Simulation summary

Crystal; Space group; Case; Functional; Remark; Result; experiment
BaCu₈P₄; #87; (310) surface, top layer Cu, then Cu and Cu; r²SCAN; -; outer atoms move out from slab middle (Cu) -0.38 Å; -
Ca4AsSeSCl; I-4m2; +1% uniaxial strain along [100], other dimensions held; B3LYP; -; calculated band gap 2.7 eV; -
Nb₅MnRh₄; #123; -; optB86b-vdW; -; density of states within about 0.2 eV of the Fermi level 0.838 states/eV per atom; -
Cu₂InAlSeS₃; #1; -; r²SCAN; -; calculated least direct gap 1.03 eV; -
BrCl; #63; -; r²SCAN+D3(BJ); -; "lattice constant a 6.473 Å; lattice constant b 4.620 Å; lattice constant c 7.701 Å"; -
Zn₂TaMoO₆; #11; -; r²SCAN+U shifted to the HSE06 gap; -; "refractive index at 589 nm (along b) 2.33; refractive index at 589 nm (at 35° from c) 2.47; refractive index at 589 nm (at 33° from a) 2.51"; -
MoReSi₃; #107; (110) surface; r²SCAN; -; surface energy 1.8 J/m2; -
KBaCeSbO₆; #216; -; r²SCAN; -; "shear modulus 76 GPa; Young's modulus 193 GPa"; -
CrNi₂B₄; #71; -; r²SCAN; metallic, and in good metals electrons carry most of the heat; "bulk over shear modulus 1.69; longitudinal sound speed 8.47 km/s; transverse sound speed 4.87 km/s; mean sound speed 5.41 km/s; Debye temperature 811 K; minimum lattice thermal conductivity 2.6 W/(m K)"; -
Zr₄IrGa; #124; -; r²SCAN; -; "electrons per atom (filled shells, Zr 4d) 3.0; band centre from the Fermi level (filled shells, Zr 4d) -1.57 eV; electrons per atom (filled shells, Ir 5d) 7.9; band centre from the Fermi level (filled shells, Ir 5d) -3.41 eV; electrons per atom (filled shells, Ga 4s) 1.1; band centre from the Fermi level (filled shells, Ga 4s) -6.43 eV"; -
TaMnFeGe; #216; conduction-band electrons; r²SCAN + spin-orbit coupling; The undoped crystal's own electrons and holes change the coefficient by 10 μV/K or more up to 10¹⁹ per cm³ at 600 K and up to 10²⁰ at 900 K, and the second set's often at heavier doping and lower temperature too. Those values, of which some even have their sign reversed, hang on the gap, and on giving electrons and holes the same relaxation time. HSE06 gives these bands a gap of 1.21 eV; "highest power factor over relaxation time (300 K) 18 ×10¹⁰ W/(m K² s); highest power factor over relaxation time (600 K) 52 ×10¹⁰ W/(m K² s); highest power factor over relaxation time (900 K) 70 ×10¹⁰ W/(m K² s)"; -
SnP₂O₃Cl₈; #2; -; r²SCAN+rVV10; -; "electrons per atom (filled shells, Sn 5s) 0.9; band centre from the valence band top (filled shells, Sn 5s) -7.93 eV; electrons per atom (filled shells, Sn 5p) 1.0; band centre from the valence band top (filled shells, Sn 5p) -3.91 eV; electrons per atom (filled shells, P 3p) 1.3; band centre from the valence band top (filled shells, P 3p) -5.76 eV"; -
ordered Sc₃.₅In₁.₅N; #139; temperature: 300, grain: 20; r²SCAN; "without scattering by electrons; metallic, and in good metals electrons carry most of the heat; the lattice part leaves out scattering by electrons, so may be too high"; "lattice thermal conductivity in its best direction at 300 K by the Boltzmann equation in r2SCAN 11.35 W/(m K); mean lattice thermal conductivity with one isotope of each element at 300 K by the Boltzmann equation in r2SCAN 8.57 W/(m K); lattice thermal conductivity along a at 300 K by the Boltzmann equation in r2SCAN 11.35 W/(m K); lattice thermal conductivity along b at 300 K by the Boltzmann equation in r2SCAN 11.35 W/(m K); lattice thermal conductivity along c at 300 K by the Boltzmann equation in r2SCAN 2.94 W/(m K)"; -
CsVAt₃; #194; -; r²SCAN+rVV10 shifted to the HSE06 gap; -; "refractive index at long wavelengths 2.06; electronic permittivity 4.26; refractive index at 589 nm 2.13; birefringence at long wavelengths 0.026; birefringence at 589 nm 0.031; Abbe number 21"; -
Cs2PdSb2; Cmcm; holes; r²SCAN + spin-orbit coupling; The undoped crystal's own electrons and holes change the coefficient by 10 μV/K or more up to 10¹⁹ per cm³ at 900 K, and the second set's often at heavier doping and lower temperature too. Those values, of which some even have their sign reversed, hang on the gap, and on giving electrons and holes the same relaxation time. HSE06 gives these bands a gap of 1.23 eV; "Seebeck coefficient at 300 K (doping 1e+18 per cm³) 645 μV/K; Seebeck coefficient at 300 K (doping 1e+19 per cm³) 448 μV/K; Seebeck coefficient at 300 K (doping 1e+20 per cm³) 255 μV/K; Seebeck coefficient at 300 K (doping 1e+21 per cm³) 92 μV/K"; -
BiO₂; #141; -; r²SCAN; -; "elastic constant (C11) 200 GPa; elastic constant (C12) 58.4 GPa; elastic constant (C13) 91.5 GPa; elastic constant (C33) 154 GPa; elastic constant (C44) 5.0 GPa; elastic constant (C66) 17.1 GPa"; -
TaW₂Mo; #71; (101) surface, top layer half a plane of Mo, then W; r²SCAN; -; tensile surface stress averaged over directions 3.5 N/m; -
ZrAgAl₂; #123; -; r²SCAN; -; "interband ε2 (3 eV) 15; interband ε2 (5 eV) 11"; -
La₅CO₄; #87; -; r²SCAN; metallic, and in good metals electrons carry most of the heat; "bulk over shear modulus 1.90; longitudinal sound speed 5.42 km/s; transverse sound speed 3.02 km/s; mean sound speed 3.36 km/s; Debye temperature 383 K; minimum lattice thermal conductivity 0.93 W/(m K)"; -
Li₃PtSc₃O₈; #166; -; r²SCAN; -; cohesive energy with spin-orbit coupling 5.67 eV/atom; -
Ta3NbC3P2; P2/m; -; r²SCAN; -; net magnetic moment 0.0 μB/atom; -
LuPtGe₃; #107; -; r²SCAN; -; volume 19 Å³/atom; -
MnRhSnO6; P42nm; -; r²SCAN; -; Curie Weiss temperature -132 K; -
cuprite Cu₂O; -; -; LDA (VWN); -; calculated smallest direct gap 0.564 eV; band gap = 2.1 eV (cuprite)